First-principles data

Crystal  Space group  System  Method  Result
Ce3Cs3PbTe8  R-3m  -  r²SCAN+rVV10  Pb 6s partial density of states at the Fermi level per eV per Pb atom 0.044; Pb 6p partial density of states at the Fermi level per eV per Pb atom 0.001; Ce 5d partial density of states at the Fermi level per eV per Ce atom 0.012; Ce 4f partial density of states at the Fermi level per eV per Ce atom 3.73; Te 5s partial density of states at the Fermi level per eV per Te atom 0.00; Te 5p partial density of states at the Fermi level per eV per Te atom 0.034
AlGaNa2O4  I-4  -  GGA-PBEsol  c33 69.62 GPa; c44 58.41 GPa; Hill-averaged Poisson ratio 0.301; polycrystalline longitudinal sound velocity 5.993 km s⁻¹; polycrystalline shear wave velocity 3.196 km s⁻¹; elastic-constant Debye temperature T_D 456.8 K
Al4CO4  Cmc21  -2% uniaxial strain along [010]  PET-MAD-S 1.6 (machine-learned potential)  energy relative to the unstrained structure 1.943 meV/atom; uniaxial stress (+ tensile, − compressive) -2.490 GPa
Ag6AlGa2  P-1  -  r²SCAN  Im ε_inter at ħω = 3 eV 8.4; Im ε_inter at ħω = 5 eV 3.7